We ran r2SCAN+rVV10 on monoclinic Rb₂Pu₂ZrTe₆ (space group C2/m) and found that its energy of formation is -1.31 eV per atom. When tetragonal La₂HfPt₄Si₃ (space group P-4m2) is calculated with DFT-r2SCAN, the states at the Fermi level is 0.55 per eV per atom. When rhombohedral AgHg₆F₁₂ (space group R-3) is calculated with DFT-r2SCAN, the states at Fermi level with spin-orbit coupling is 0.07 per eV per atom. When LiTl2VBr6 (space group P-1) is calculated with r2SCAN+U+rVV10, the sizes of spin moments (with spin-orbit coupling, V) is 1.84 μB. We ran DFT-r2SCAN on the 119Sn Mössbauer spectrum of LaYCu4Sn4 (space group P4mm) and found that its mean isomer shift against CaSnO3 or SnO2 is 1.80 mm/s. When cubic Sr₃Bi₅O₁₂ (space group Ia-3d) is calculated with Meep, on r2SCAN, the wire-grid extinction ratio at 248 nm is 10.6 dB and the wire-grid transmittance at 248 nm is 64 %. When IrCu2Zn6 (space group P-3m1) is calculated with DFT-r2SCAN, the unscreened plasma energy of free electrons is 6.79 eV, the least unscreened plasma energy over polarisations is 6.23 eV, the lowest plasmon is 13.39 eV, the plasmonic quality −ε1/ε2 at 633 nm is 0.59, the sunlight absorbed by an opaque piece is 32 % and the daylight through a 10 nm film is 22 %. We ran DFT-r2SCAN on Pd2Ga2Al (space group P-3m1) (remark: without LO-TO splitting) and found that its top optical phonon is 303 cm⁻¹. When hexagonal NaBaP (space group P-62m) is calculated with HSE06+SOC, the undoped conductivity over relaxation time (900 K) is 0.00026 ×10¹⁸ per Ω m s. We ran DFT-r2SCAN on α-WO₃ (space group P4/nmm) and found that its mean electronic permittivity is 5.82. Experimentally, WO3 (P21/c) has an electronic permittivity of 5 (300 K). When Ba2BiTaO6 (space group C2/m) is calculated with DFT-PBEsol, the lowest optical phonon at the zone centre (negative if imaginary) is 61.90 cm⁻¹, the mean electronic relative permittivity is 5.680 and the long-wavelength refractive index (mean over directions) is 2.383. When hole carriers in triclinic Ge₃Si₁₃ (space group P1) is calculated with HSE06+SOC, the Seebeck coefficient at 600 K (doping 1e+18 per cm³) is 584 μV/K, the Seebeck coefficient at 600 K (doping 1e+19 per cm³) is 387 μV/K, the Seebeck coefficient at 600 K (doping 1e+20 per cm³) is 201 μV/K and the Seebeck coefficient at 600 K (doping 1e+21 per cm³) is 60 μV/K. We ran DFT-PBEsol on tetragonal Pb₃SnSe₄ (space group P4/mmm) and found that its energy of formation is -0.51 eV per atom. We ran r2SCAN+rVV10 on monoclinic La₆As₅ (space group C2/m) and found that its electrons outside the atoms per formula unit is 0.17. We ran r2SCAN+U+rVV10 shifted to the HSE06 gap on FeAlBr6 (space group Cm) and found that its refractive index at long wavelengths is 1.86, its electronic permittivity is 3.45, its refractive index at 589 nm is 1.96, its birefringence at long wavelengths is 0.157, its birefringence at 589 nm is 0.226 and its Abbe number is 7.6. When tetragonal Cd₅TeS₄ (space group I-4m2) is calculated with DFT-r2SCAN, the energy of formation is -0.74 eV per atom. We ran PET-OMAD-S (machine-learned potential) on a substitutional sodium impurity at the iridium site in L10 NbIr (1 out of 16) and found that its substitution energy is 3.47 eV. When tetragonal Zr₂MnRh (space group P4/mmm) is calculated with HISS, the calculated band gap is 0.00 eV. We ran DFT-r2SCAN on cubic Mg₄Ir₇Sb₆ (space group Im-3m) and found that its wavelength (dip in reflectance) is 480 nm and its reflectance (dip in reflectance) is 44 %. When S substituting for Se (next to 3 Bi) in Sn2Bi3InSe8 (space group C2/m) (6.25% S) is calculated with DFT (LDA), the calculated widest gap near the Fermi level is 0.258 eV and the calculated gap between filled and empty levels is 0.258 eV. We ran DFT-r2SCAN on Sc4Ir7Ge6 (space group Im-3m) and found that its states at Fermi level with spin-orbit coupling is 0.42 per eV per atom. We ran PET-OMat-S+D3(BJ) (machine-learned potential) on rhombohedral Cd₄Zn₃S₅Te₂ (space group R3m) and found that its shear modulus (Hill average) is 16.60 GPa, its Young's modulus (Hill average) is 45.18 GPa, its elastic constant C11 is 74.71 GPa, its elastic constant C12 is 38.91 GPa, its elastic constant C13 is 39.44 GPa and its elastic constant C33 is 108.7 GPa. When Nb₅N₆(0001) on TiO₂(101) (P4₂/mnm) is calculated with r2SCAN+rVV10 with HSE06 band edges (remark: this method failed a lab check: a barrier's change between two metals on one substrate), the electron barrier is 0.45 eV and the hole barrier is 2.93 eV. We ran r2SCAN+U on monoclinic Mg₅FeO₆ (space group C2/m) (remark: has imaginary modes) and found that its most imaginary phonon frequency is -401 cm-1, its highest phonon frequency is 680 cm-1 and its highest longitudinal phonon frequency at gamma is 680 cm-1. We ran r2SCAN-L on tetragonal TaTiV₂Pd₁₂ (space group I4/mmm) (remark: doubtful: the average over energy may be far from the value at the Fermi level itself, and can even change the other way) and found that its spin polarisation near the Fermi level is 67.74 %. We ran r2SCAN+U+rVV10 on RbMgTiBr6 (space group C2/c) and found that its mean Bader basin volume (Rb) is 29.3 Å³, its mean Bader basin volume (Mg) is 5.9 Å³, its mean Bader basin volume (Ti) is 10.4 Å³ and its mean Bader basin volume (Br) is 39.3 Å³. When tetragonal ScTa₄C₄ (space group I4/m) is calculated with DFT-r2SCAN, the interband ε2 (0.5 eV) is 50, the interband ε2 (0.75 eV) is 43, the interband ε2 (1 eV) is 34, the interband ε2 (1.25 eV) is 30, the interband ε2 (1.5 eV) is 27 and the interband ε2 (2 eV) is 18. We ran rVV10 on ErSeBr (space group Pmmn) (remark: not the ground state) and found that its volume is 30.6 Å³ per atom. We ran r2SCAN+rVV10 with HSE06 band edges on P4/nmm SnO(001) on P4/nmm BiOF(001) and found that its valence offset (film less substrate) is 2.83 eV. When tetragonal Ba₂Ag₄Ga₃Al (space group P-4m2) is calculated with DFT-r2SCAN, the electrons per atom (filled shells, Ga 4p) is 2.6, the band centre from the Fermi level (filled shells, Ga 4p) is -2.15 eV, the electrons per atom (filled shells, Al 3p) is 2.4 and the band centre from the Fermi level (filled shells, Al 3p) is -2.38 eV. When CrVO4-type TlPO₄ is calculated with DFT-r2SCAN, the elastic constant (C11) is 183 GPa, the elastic constant (C12) is 48.3 GPa, the elastic constant (C13) is 70.6 GPa, the elastic constant (C22) is 88.2 GPa, the elastic constant (C23) is 39.9 GPa and the elastic constant (C33) is 129 GPa. When tetragonal WGe₂ (space group I4/mmm) is calculated with PET-OMat-S (machine-learned potential), the volume is 15.4 Å³ per atom.